Calculated properties

With GGA-PBEsol, we obtain for Ga3P2As (P3m1) a S_298.15 of 171.48 J/(mol K).